Simulation summary

| Crystal | Symmetry | Case | Method | Remark | Result |
|---|---|---|---|---|---|
| SrHfO3 | Pnma | holes | r2SCAN+SOC | - | highest power factor over relaxation time (300 K) 28 ×10¹⁰ W/(m K² s); highest power factor over relaxation time (600 K) 46 ×10¹⁰ W/(m K² s); highest power factor over relaxation time (900 K) 52 ×10¹⁰ W/(m K² s) |
| CaMg₂N₂ | #164 | free carriers (electrons) | r2SCAN+SOC | - | highest power factor over relaxation time (300 K) 13 ×10¹⁰ W/(m K² s); highest power factor over relaxation time (600 K) 41 ×10¹⁰ W/(m K² s); highest power factor over relaxation time (900 K) 73 ×10¹⁰ W/(m K² s) |
| Sn₃S₄ | #12 | free carriers (electrons) | r2SCAN+SOC | The undoped crystal's own electrons and holes change the coefficient by 10 μV/K or more up to 10¹⁸ per cm³ at 600 K and up to 10¹⁹ at 900 K, and the second set's often at heavier doping and lower temperature too. Those values hang on the gap, and on giving electrons and holes the same relaxation time. r2SCAN usually makes a gap too narrow. HSE06 gives these bands a gap of 0.73 eV | highest power factor over relaxation time (300 K) 14 ×10¹⁰ W/(m K² s); highest power factor over relaxation time (600 K) 40 ×10¹⁰ W/(m K² s); highest power factor over relaxation time (900 K) 64 ×10¹⁰ W/(m K² s) |
| BiNbO₄ | #36 | free carriers (electrons) | HSE06+SOC | - | highest power factor over relaxation time (300 K) 4.4 ×10¹⁰ W/(m K² s); highest power factor over relaxation time (600 K) 11 ×10¹⁰ W/(m K² s); highest power factor over relaxation time (900 K) 19 ×10¹⁰ W/(m K² s) |
| Tl2TiO3 | Pnma | holes | HSE06+SOC | - | highest power factor over relaxation time (300 K) 20 ×10¹⁰ W/(m K² s); highest power factor over relaxation time (600 K) 31 ×10¹⁰ W/(m K² s); highest power factor over relaxation time (900 K) 34 ×10¹⁰ W/(m K² s) |
| CaCN₂ | #166 | free carriers (electrons) | r2SCAN+SOC | - | highest power factor over relaxation time (300 K) 7.0 ×10¹⁰ W/(m K² s); highest power factor over relaxation time (600 K) 24 ×10¹⁰ W/(m K² s); highest power factor over relaxation time (900 K) 47 ×10¹⁰ W/(m K² s) |
| BaAu₂GeSeS₃ | #1 | free carriers (electrons) | r2SCAN+SOC | The undoped crystal's own electrons and holes change the coefficient by 10 μV/K or more up to 10¹⁸ per cm³ at 900 K, and the second set's often at heavier doping and lower temperature too. Those values hang on the gap, and on giving electrons and holes the same relaxation time. r2SCAN usually makes a gap too narrow. HSE06 gives these bands a gap of 1.44 eV | highest power factor over relaxation time (300 K) 4.6 ×10¹⁰ W/(m K² s); highest power factor over relaxation time (600 K) 14 ×10¹⁰ W/(m K² s); highest power factor over relaxation time (900 K) 25 ×10¹⁰ W/(m K² s) |
| thortveitite-type Mg₂As₂O₇ | #12 | free holes | r2SCAN+SOC | - | highest power factor over relaxation time (300 K) 14 ×10¹⁰ W/(m K² s); highest power factor over relaxation time (600 K) 25 ×10¹⁰ W/(m K² s); highest power factor over relaxation time (900 K) 28 ×10¹⁰ W/(m K² s) |
| BaAg2TiF8 | P2/m | electrons | r2SCAN+SOC | The electrons are so heavy that they may hop rather than move in bands, which the calculation assumes | highest power factor over relaxation time (300 K) 4.4 ×10¹⁰ W/(m K² s); highest power factor over relaxation time (600 K) 4.7 ×10¹⁰ W/(m K² s); highest power factor over relaxation time (900 K) 4.2 ×10¹⁰ W/(m K² s) |
| CaCd₂As₂ | #164 | free carriers (electrons) | r2SCAN+SOC | The undoped crystal's own electrons and holes change the coefficient by 10 μV/K or more up to 10¹⁸ per cm³ at 900 K, and the second set's often at heavier doping and lower temperature too. Those values hang on the gap, and on giving electrons and holes the same relaxation time. r2SCAN usually makes a gap too narrow. HSE06 gives these bands a gap of 0.87 eV | highest power factor over relaxation time (with a coefficient of at least 100 microvolt per K, 300 K) 1.5 ×10¹⁰ W/(m K² s); highest power factor over relaxation time (with a coefficient of at least 100 microvolt per K, 600 K) 10 ×10¹⁰ W/(m K² s); highest power factor over relaxation time (with a coefficient of at least 100 microvolt per K, 900 K) 28 ×10¹⁰ W/(m K² s) |
| HgZn₂Se₃ | #9 | free carriers (electrons) | r2SCAN+SOC | - | highest power factor over relaxation time (300 K) 1.1 ×10¹⁰ W/(m K² s); highest power factor over relaxation time (600 K) 3.0 ×10¹⁰ W/(m K² s); highest power factor over relaxation time (900 K) 5.5 ×10¹⁰ W/(m K² s) |
| SrAg2F8 | I422 | electrons | HSE06+SOC | - | highest power factor over relaxation time (300 K) 11 ×10¹⁰ W/(m K² s); highest power factor over relaxation time (600 K) 12 ×10¹⁰ W/(m K² s); highest power factor over relaxation time (900 K) 10 ×10¹⁰ W/(m K² s) |
| MgZnSn2As4 | I-4 | holes | r2SCAN+SOC | The undoped crystal's own electrons and holes change the coefficient by 10 μV/K or more up to 10¹⁹ per cm³ at 900 K, and the second set's often at heavier doping and lower temperature too. Those values hang on the gap, and on giving electrons and holes the same relaxation time. r2SCAN usually makes a gap too narrow. HSE06 gives these bands a gap of 0.93 eV | highest power factor over relaxation time (with a coefficient of at least 100 microvolt per K, 300 K) 6.8 ×10¹⁰ W/(m K² s); highest power factor over relaxation time (with a coefficient of at least 100 microvolt per K, 600 K) 30 ×10¹⁰ W/(m K² s) |
| Y₃SbO₃ | #12 | free holes | r2SCAN+SOC | The undoped crystal's own electrons and holes change the coefficient by 10 μV/K or more up to 10¹⁸ per cm³ at 600 K and up to 10¹⁹ at 900 K, and the second set's often at heavier doping and lower temperature too. Those values hang on the gap, and on giving electrons and holes the same relaxation time. r2SCAN usually makes a gap too narrow. HSE06 gives these bands a gap of 0.95 eV | highest power factor over relaxation time (300 K) 19 ×10¹⁰ W/(m K² s); highest power factor over relaxation time (600 K) 43 ×10¹⁰ W/(m K² s); highest power factor over relaxation time (900 K) 66 ×10¹⁰ W/(m K² s) |
| SrLa₂S₂F₄ | #139 | free holes | r2SCAN+SOC | - | highest power factor over relaxation time (300 K) 8.1 ×10¹⁰ W/(m K² s); highest power factor over relaxation time (600 K) 31 ×10¹⁰ W/(m K² s); highest power factor over relaxation time (900 K) 57 ×10¹⁰ W/(m K² s) |
| Ag₂SnSiTe₄ | #42 | free carriers (electrons) | r2SCAN+SOC | The undoped crystal's own electrons and holes change the coefficient by 10 μV/K or more up to 10¹⁸ per cm³ at 600 K and up to 10¹⁹ at 900 K, and the second set's often at heavier doping and lower temperature too. Those values hang on the gap, and on giving electrons and holes the same relaxation time. r2SCAN usually makes a gap too narrow. HSE06 gives these bands a gap of 0.70 eV | highest power factor over relaxation time (300 K) 27 ×10¹⁰ W/(m K² s); highest power factor over relaxation time (600 K) 65 ×10¹⁰ W/(m K² s); highest power factor over relaxation time (900 K) 90 ×10¹⁰ W/(m K² s) |
| FeSi-type RuSi | - | free carriers (electrons) | HSE06+SOC | - | highest power factor over relaxation time (300 K) 58 ×10¹⁰ W/(m K² s); highest power factor over relaxation time (600 K) 88 ×10¹⁰ W/(m K² s); highest power factor over relaxation time (900 K) 99 ×10¹⁰ W/(m K² s) |
| K₃LiP₂O₇ | #20 | free holes | HSE06+SOC | The holes are so heavy that they may hop rather than move in bands, which the calculation assumes | highest power factor over relaxation time (300 K) 6.0 ×10¹⁰ W/(m K² s); highest power factor over relaxation time (600 K) 5.7 ×10¹⁰ W/(m K² s); highest power factor over relaxation time (900 K) 4.9 ×10¹⁰ W/(m K² s) |
| Ca₂TiO₄ | #62 | free carriers (electrons) | r2SCAN+SOC | - | highest power factor over relaxation time (300 K) 4.0 ×10¹⁰ W/(m K² s); highest power factor over relaxation time (600 K) 9.1 ×10¹⁰ W/(m K² s); highest power factor over relaxation time (900 K) 13 ×10¹⁰ W/(m K² s) |
| TmP₅ | #11 | free holes | r2SCAN+SOC | The undoped crystal's own electrons and holes change the coefficient by 10 μV/K or more up to 10¹⁹ per cm³ at 600 K and up to 10²⁰ at 900 K, and the second set's often at heavier doping and lower temperature too. Those values, of which some even have their sign reversed, hang on the gap, and on giving electrons and holes the same relaxation time. r2SCAN usually makes a gap too narrow. In the DFT code and without spin-orbit coupling, HSE06 gives these bands a gap of 0.69 eV | highest power factor over relaxation time (300 K) 5.1 ×10¹⁰ W/(m K² s); highest power factor over relaxation time (600 K) 16 ×10¹⁰ W/(m K² s); highest power factor over relaxation time (900 K) 26 ×10¹⁰ W/(m K² s) |
| rock-salt PrP | - | free carriers (electrons) | r2SCAN+SOC | The undoped crystal's own electrons and holes change the coefficient by 10 μV/K or more up to 10²⁰ per cm³ at 300 K, up to 10²⁰ at 600 K and up to 10²⁰ at 900 K, and the second set's often at heavier doping and lower temperature too. Those values hang on the overlap, and on giving electrons and holes the same relaxation time. r2SCAN can close a real gap. In the DFT code and without spin-orbit coupling, HSE06 gives these bands no gap | highest power factor over relaxation time (300 K) 3.4 ×10¹⁰ W/(m K² s); highest power factor over relaxation time (600 K) 12 ×10¹⁰ W/(m K² s); highest power factor over relaxation time (900 K) 24 ×10¹⁰ W/(m K² s) |
| chalcopyrite CuGaTe₂ | - | free carriers (electrons) | r2SCAN+SOC | The undoped crystal's own electrons and holes change the coefficient by 10 μV/K or more up to 10¹⁸ per cm³ at 900 K, and the second set's often at heavier doping and lower temperature too. Those values hang on the gap, and on giving electrons and holes the same relaxation time. r2SCAN usually makes a gap too narrow. HSE06 gives these bands a gap of 1.18 eV | highest power factor over relaxation time (with a coefficient of at least 100 microvolt per K, 300 K) 8.7 ×10¹⁰ W/(m K² s) |
| SrCu₂GeS₄ | #154 | free holes | HSE06+SOC | - | highest power factor over relaxation time (300 K) 5.1 ×10¹⁰ W/(m K² s); highest power factor over relaxation time (600 K) 11 ×10¹⁰ W/(m K² s); highest power factor over relaxation time (900 K) 17 ×10¹⁰ W/(m K² s) |
| Ag₂MgSnSe₄ | #82 | free carriers (electrons) | HSE06+SOC | - | highest power factor over relaxation time (with a coefficient of at least 100 microvolt per K, 900 K) 7.3 ×10¹⁰ W/(m K² s) |